First-principles data

CsRb3Cl4 [P4/mmm] by r²SCAN+rVV10 -> unit cell volume 244.4 Å³, number of atoms in the cell 8
rhodium zinc phosphide Rh<sub>6</sub>Zn<sub>5</sub>P [#71] by r2SCAN -> volume of the unit cell (Z = 2) 314.6 Å³, volume per atom 13.11 Å³